Calculated properties

Formula & Space group & System & Functional & Remark & Result \\
\hline
3R-silver gallium oxide & - & H interstitial (H_i) & DD-RSH-CAM & - & charge-state transition level (0/+) referenced to the VBM 2.60 eV; charge-state transition level (0/+) under the CBM 0.04 eV \\
Ba2MgBiSb & Cmc21 & Sb vacancy & HSE06 hybrid DFT & further charges may be stable & charge-state transition level (2+/3+) referenced to the VBM 0.02 eV; charge-state transition level (2+/3+) under the CBM 1.18 eV; charge-state transition level (+/2+) referenced to the VBM 0.57 eV; charge-state transition level (+/2+) under the CBM 0.62 eV; charge-state transition level (0/+) referenced to the VBM 1.18 eV; charge-state transition level (0/+) under the CBM 0.02 eV \\